Simulation summary

| formula | space group | system | theory | remark | result |
|---|---|---|---|---|---|
| Lu₅Ge₃O | I4/mcm, No. 140 | - | r2SCAN | - | states at the Fermi level per eV per atom of its element (Lu 5d) 0.64; states at the Fermi level per eV per atom of its element (Lu 4f) 0.002; states at the Fermi level per eV per atom of its element (Ge 4s) 0.009; states at the Fermi level per eV per atom of its element (Ge 4p) 0.087; states at the Fermi level per eV per atom of its element (O 2p) 0.039 |
| K₂Ag₄S₃ | C2/m, No. 12 | Hᵢ center | r2SCAN with HSE06 band edges | further charges may be stable | transition level above valence band (+1/-1) 0.77 eV; transition level below conduction band (+1/-1) 0.10 eV |
| ThCu₄Au | F4̄3m, No. 216 | - | r2SCAN | - | absorption of a small sphere in water (400 to 700 nm) 14 μm²/μm³; absorption of a small sphere in water (700 to 1350 nm) 4.3 μm²/μm³ |
| Zn2MoO4(TeO3) | P21 | Zn on Te's site | HSE06 | - | transition level above valence band (+3/+1) 1.27 eV; transition level below conduction band (+3/+1) 3.53 eV |